Simulation summary

formula, space group, method, result
trigonal CuGa3Sc2, P3m1, r2SCAN, unit cell volume (Z = 1) 103.1 Å³
NiGaF6, R-3, r2SCAN+U, "unit cell volume (hexagonal axes, Z = 3) 272.9 Å³"
Ag2ZnSiTe4, I-4, r2SCAN+rVV10, unit cell volume 469.4 Å³; number of formula units Z 2; volume per atom 29.34 Å³
tetragonal AuLaSb2, P4/nmm, LAK, unit cell volume (Z = 2) 224.4 Å³